DFT results

crystal & symmetry & method & remark & result \\
\hline
Cu2PbY & Fm-3m, cubic & LDA & - & unit cell volume (Z = 4) 284.5 Å³ \\
SrZn2Sn2 & I4/mmm & r2SCAN & - & unit cell volume 242.3 Å³; number of atoms in the cell 10 \\
α-tungsten hexachloride & - & r²SCAN+rVV10 & - & unit cell volume (hexagonal axes) 527.7 Å³; number of atoms in the cell 21 \\
SeTeV6 & Pm-3, cubic & AM05 & - & unit cell volume 108.0 Å³; number of formula units Z 1 \\
Co2DyTi2 & I4/mmm, tetragonal & SevenNet-0 (machine-learned potential) & doubtful: it relaxed to a cell whose proportions differ from the given one's by over 8% & unit cell volume 167.5 Å³; number of formula units Z 2 \\
CuAl2-type RhZr2 & - & r2SCAN & - & unit cell volume 238.6 Å³; number of formula units Z 4 \\
MgPtSi2Sr & F222, orthorhombic & TM & - & unit cell volume (20 atoms) 378.0 Å³ \\
CdSSnTe & Cm, monoclinic & PET-OMat-S (machine-learned potential) & - & unit cell volume 523.8 Å³; number of formula units Z 4 \\